Computed values

When the 193Ir Mössbauer spectrum of Y2IrAl7Ge4 (space group P-421m) is calculated with DFT-r2SCAN, the isomer shift (IS) at the Ir site relative to Ir metal is 1.17 mm/s.
We ran r2SCAN+rVV10 on Ir-193 Moessbauer spectrometry of monoclinic RbCoIrCl₆ (space group C2) and found that its isomer shift (IS) at the Ir site relative to Ir metal is -1.96 mm/s.